Simulation summary

vdW-DF2 gives trigonal SiGe in P3m1, trigonal a conventional cell volume of 143.8 Å³, a number of formula units Z of 3 and a volume per atom of 23.96 Å³.
r²SCAN gives monoclinic Na2Ba3(CN2)4 in P21/c, monoclinic a unit cell volume of 1054 Å³, a number of formula units Z of 4 and a volume per atom of 15.50 Å³.
r²SCAN gives triclinic Cu2SiO5 in P-1, triclinic a unit-cell volume of 368.3 Å³ and a number of atoms in the cell of 32.
PET-MAD-S 1.6 (machine-learned potential) predicts that tetragonal Na2CdGeSe4 in I-4, tetragonal has a unit cell volume (Z = 2) of 457.3 Å³ and a volume per atom of 28.58 Å³.
HSE06 predicts that LiNO2 in Imm2 has a unit cell volume of 82.47 Å³ and a number of atoms in the cell of 8.
r²SCAN gives CsK4Cu3F12 in Im-3 a volume of the conventional unit cell (Z = 2) of 705.2 Å³.
r2SCAN+rVV10 predicts that tetragonal Cu3Se2 in P-421m, tetragonal has a unit-cell volume (Z = 2) of 170.6 Å³.
HSE06 predicts that tetragonal LiNi2Al in P4/mmm, tetragonal has a conventional cell volume of 45.38 Å³ and a number of atoms in the cell of 4.